First-principles data

Compound  Symmetry  Theory  Result
BiAlO3  C2/m  PBEsol  conventional cell volume (20 atoms) 241.7 Å³
Ga3Sb2P  Cm  PET-MAD-S 1.6 (machine-learned potential)  unit cell volume (12 atoms) 308.3 Å³; volume per atom 25.69 Å³